First-principles data

At the r2SCAN level, Cu2InBS4 (I-4, no. 82) shows a root-mean-square displacement of copper along the c axis at 298 K of 0.116 Å, a Cu RMS displacement ⊥ c at 298 K of 0.120 Å, a root-mean-square displacement of indium along the c axis at 298 K of 0.091 Å, an In RMS displacement ⊥ c at 298 K of 0.096 Å, a root-mean-square displacement of boron along the c axis at 298 K of 0.086 Å and a B RMS displacement ⊥ c at 298 K of 0.087 Å.
At the r2SCAN level, Zn2GeO4 (P4122) shows a root-mean-square displacement of zinc along the c axis at 298 K of 0.076 Å, a Zn RMS displacement ⊥ c at 298 K of 0.073 Å, a root-mean-square displacement of germanium along the c axis at 298 K of 0.058 Å, a Ge RMS displacement ⊥ c at 298 K of 0.058 Å, a root-mean-square displacement of oxygen along the c axis at 298 K of 0.071 Å and an O RMS displacement ⊥ c at 298 K of 0.069 Å.
According to r2SCAN, Be2SeS (I-42d, no. 122) has a root-mean-square displacement of beryllium along the c axis at 298 K of 0.088 Å, a Be RMS displacement ⊥ c at 298 K of 0.087 Å, a root-mean-square displacement of selenium along the c axis at 298 K of 0.072 Å, a Se RMS displacement ⊥ c at 298 K of 0.071 Å, a root-mean-square displacement of sulfur along the c axis at 298 K of 0.073 Å and a S RMS displacement ⊥ c at 298 K of 0.072 Å.
At the r2SCAN level, Ba2NdRuO6 (C2/m) shows a u_rms(Ba) along a at 298 K of 0.094 Å, a square root of the b-axis mean-square displacement of Ba at 298 K of 0.097 Å, a root-mean-square displacement of barium along the c axis at 298 K of 0.093 Å, a u_rms(Nd) along a at 298 K of 0.066 Å, a square root of the b-axis mean-square displacement of Nd at 298 K of 0.064 Å and a root-mean-square displacement of neodymium along the c axis at 298 K of 0.064 Å.
At the r²SCAN+rVV10 level, TlCdCl3 (Pnma, no. 62) shows a u_rms(Tl) along a at 298 K of 0.183 Å, a square root of the b-axis mean-square displacement of Tl at 298 K of 0.157 Å, a root-mean-square displacement of thallium along the c axis at 298 K of 0.164 Å, a u_rms(Cd) along a at 298 K of 0.145 Å, a square root of the b-axis mean-square displacement of Cd at 298 K of 0.118 Å and a root-mean-square displacement of cadmium along the c axis at 298 K of 0.140 Å.
At the r2SCAN level, Co2Al9 (P2_1/c, no. 14) shows a u_rms(Co) along a at 298 K of 0.060 Å, a square root of the b-axis mean-square displacement of Co at 298 K of 0.060 Å, a root-mean-square displacement of cobalt along the c axis at 298 K of 0.061 Å, a u_rms(Al) along a at 298 K of 0.085 Å, a square root of the b-axis mean-square displacement of Al at 298 K of 0.084 Å and a root-mean-square displacement of aluminum along the c axis at 298 K of 0.083 Å.
According to r2SCAN, CuMg2(AsO4)2 (P-1, no. 2) has a u_rms(Cu) along a at 298 K of 0.069 Å, a square root of the b-axis mean-square displacement of Cu at 298 K of 0.080 Å, a root-mean-square displacement of copper along the c axis at 298 K of 0.097 Å, a u_rms(Mg) along a at 298 K of 0.088 Å, a square root of the b-axis mean-square displacement of Mg at 298 K of 0.086 Å and a root-mean-square displacement of magnesium along the c axis at 298 K of 0.082 Å.
According to r²SCAN+U, MgMnO3 (R-3) has a root-mean-square displacement of magnesium along the c axis at 298 K of 0.070 Å, a Mg RMS displacement ⊥ c at 298 K of 0.068 Å, a root-mean-square displacement of manganese along the c axis at 298 K of 0.054 Å, a Mn RMS displacement ⊥ c at 298 K of 0.051 Å, a root-mean-square displacement of oxygen along the c axis at 298 K of 0.068 Å and an O RMS displacement ⊥ c at 298 K of 0.065 Å.
At the r²SCAN+rVV10 level, P-Cu2WS4 shows a root-mean-square displacement of copper along the c axis at 298 K of 0.152 Å, a Cu RMS displacement ⊥ c at 298 K of 0.110 Å, a root-mean-square displacement of tungsten along the c axis at 298 K of 0.117 Å, a W RMS displacement ⊥ c at 298 K of 0.079 Å, a root-mean-square displacement of sulfur along the c axis at 298 K of 0.130 Å and a S RMS displacement ⊥ c at 298 K of 0.108 Å.
According to r2SCAN, Mg2NbN3 (C2/c, no. 15) has a u_rms(Mg) along a at 298 K of 0.070 Å, a square root of the b-axis mean-square displacement of Mg at 298 K of 0.074 Å, a root-mean-square displacement of magnesium along the c axis at 298 K of 0.072 Å, a u_rms(Nb) along a at 298 K of 0.063 Å, a square root of the b-axis mean-square displacement of Nb at 298 K of 0.056 Å and a root-mean-square displacement of niobium along the c axis at 298 K of 0.054 Å.
According to r2SCAN, LaGaOS2 (Pca2_1, no. 29) has a u_rms(La) along a at 298 K of 0.074 Å, a square root of the b-axis mean-square displacement of La at 298 K of 0.084 Å, a root-mean-square displacement of lanthanum along the c axis at 298 K of 0.074 Å, a u_rms(Ga) along a at 298 K of 0.099 Å, a square root of the b-axis mean-square displacement of Ga at 298 K of 0.084 Å and a root-mean-square displacement of gallium along the c axis at 298 K of 0.094 Å.
According to r²SCAN+rVV10, In2Se2S (C2/m, no. 12) has a u_rms(In) along a at 298 K of 0.147 Å, a square root of the b-axis mean-square displacement of In at 298 K of 0.109 Å, a root-mean-square displacement of indium along the c axis at 298 K of 0.115 Å, a u_rms(Se) along a at 298 K of 0.135 Å, a square root of the b-axis mean-square displacement of Se at 298 K of 0.111 Å and a root-mean-square displacement of selenium along the c axis at 298 K of 0.114 Å.
At the r²SCAN+U level, Mn2CrV3(PO4)6 (P1, no. 1) shows a u_rms(O) along a at 298 K of 0.093 Å, a square root of the b-axis mean-square displacement of O at 298 K of 0.093 Å and a root-mean-square displacement of oxygen along the c axis at 298 K of 0.093 Å.
According to r2SCAN, ScGaAl2O6 (C2/c) has a u_rms(Sc) along a at 298 K of 0.079 Å, a square root of the b-axis mean-square displacement of Sc at 298 K of 0.060 Å, a root-mean-square displacement of scandium along the c axis at 298 K of 0.059 Å, a u_rms(Ga) along a at 298 K of 0.072 Å, a square root of the b-axis mean-square displacement of Ga at 298 K of 0.070 Å and a root-mean-square displacement of gallium along the c axis at 298 K of 0.056 Å.
At the r²SCAN+rVV10 level, K4ZnAs2 (R-3m, no. 166) shows a root-mean-square displacement of potassium along the c axis at 298 K of 0.204 Å, a K RMS displacement ⊥ c at 298 K of 0.167 Å, a root-mean-square displacement of zinc along the c axis at 298 K of 0.139 Å, a Zn RMS displacement ⊥ c at 298 K of 0.145 Å, a root-mean-square displacement of arsenic along the c axis at 298 K of 0.138 Å and an As RMS displacement ⊥ c at 298 K of 0.159 Å.
According to r²SCAN+rVV10, Sr3AlP3 (Cmce, no. 64) has a u_rms(Sr) along a at 298 K of 0.103 Å, a square root of the b-axis mean-square displacement of Sr at 298 K of 0.105 Å, a root-mean-square displacement of strontium along the c axis at 298 K of 0.099 Å, a u_rms(Al) along a at 298 K of 0.090 Å, a square root of the b-axis mean-square displacement of Al at 298 K of 0.089 Å and a root-mean-square displacement of aluminum along the c axis at 298 K of 0.091 Å.